Calculated properties

When a nanosheet of niobium sulfide (Nb7S12) [C2/m] (1-layer-thick film) is calculated with PBEsol+DMFT, the γ is 55.42 mJ/(mol K²).
When ordered Ga0.25Al0.75P [P-43m] is calculated with r²SCAN, the phonon contribution to the entropy (T = 50 K) is 2.4 J/(mol K), the phonon contribution to the entropy (T = 100 K) is 10.2 J/(mol K), the phonon contribution to the entropy (T = 200 K) is 28.0 J/(mol K), the phonon contribution to the entropy (T = 298 K) is 43.2 J/(mol K), the phonon contribution to the entropy (T = 600 K) is 74.8 J/(mol K) and the phonon contribution to the entropy (T = 1000 K) is 99.4 J/(mol K).
We ran PBEsol+DMFT on tantalum tungsten molybdenum nitride (TaWMo2N4) [P-3m1] and found that its γ is 7.096 mJ/(mol K²).
We ran r²SCAN on Ca2Ni3CuSb4 [P-4m2] and found that its E_hull is 45 meV atom⁻¹, its cohesive energy Ec is 3.74 eV/atom, its D(EF) is 0.42 per eV per atom, its Sommerfeld parameter γ from the bare DOS at EF is 9.8 mJ/(mol K²), its density is 6.68 g cm⁻³ and its formation energy with SOC is -0.516 eV/atom.
We ran r²SCAN on yttrium zirconium cobalt boride (YZrCo6B4) [Pmmm] and found that its E_hull is 44 meV atom⁻¹, its cohesive energy Ec is 5.69 eV/atom, its D(EF) is 0.22 per eV per atom, its Sommerfeld parameter γ from the bare DOS at EF is 6.2 mJ/(mol K²) and its density is 7.62 g cm⁻³.
When ytterbium ruthenium phosphide (Yb5Ru19P12) [P-62m] is calculated with r²SCAN, the E_hull is 0.0 meV atom⁻¹, the cohesive energy Ec is 5.59 eV/atom, the D(EF) is 0.96 per eV per atom, the Sommerfeld parameter γ from the bare DOS at EF is 81.4 mJ/(mol K²), the density is 9.91 g cm⁻³ and the formation energy with SOC is -0.867 eV/atom.
We ran GGA-PBEsol on Mg4AsPN6 [Cm] and found that its average high-frequency dielectric constant is 4.509, its linear CTE α_avg (300 K) is 4.401 10⁻⁶/K, its Grüneisen parameter at room temperature is 0.776, its Cp at room temperature is 201.5 J/(mol K), its entropy (298.15 K) is 162.8 J/(mol K) and its isotropically averaged refractive index n(λ → ∞) is 2.123.
We ran r²SCAN on D019 WIr3 [P63/mmc] and found that its E_hull is 0.0 meV atom⁻¹, its cohesive energy Ec is 7.70 eV/atom, its D(EF) is 0.50 per eV per atom, its Sommerfeld parameter γ from the bare DOS at EF is 4.68 mJ/(mol K²), its density is 21.86 g cm⁻³ and its formation energy with SOC is -0.358 eV/atom.
When intermetallic BaMg6Ga4 [P-6m2] is calculated with r²SCAN, the E_hull is 0.0 meV atom⁻¹, the cohesive energy Ec is 2.42 eV/atom, the D(EF) is 0.28 per eV per atom, the Sommerfeld parameter γ from the bare DOS at EF is 7.2 mJ/(mol K²) and the density is 3.82 g cm⁻³.
When intermetallic Ba2Mg12Zn5 [R-3m] is calculated with r²SCAN, the E_hull is 50 meV atom⁻¹, the cohesive energy Ec is 1.77 eV/atom, the D(EF) is 0.51 per eV per atom, the Sommerfeld parameter γ from the bare DOS at EF is 22.8 mJ/(mol K²) and the density is 3.35 g cm⁻³.
We ran r²SCAN on magnesium platinum germanide (Mg2PtGe) [P21/m] and found that its E_hull is 57 meV atom⁻¹, its cohesive energy Ec is 3.81 eV/atom, its D(EF) is 0.38 per eV per atom, its Sommerfeld parameter γ from the bare DOS at EF is 3.64 mJ/(mol K²), its density is 7.33 g cm⁻³ and its formation energy with SOC is -0.547 eV/atom.
We ran PBEsol+DMFT on intermetallic V2Ag5 [I4/mmm] (with the lattice vectors of Ti2Ag5) and found that its γ is 21.441 mJ/(mol K²).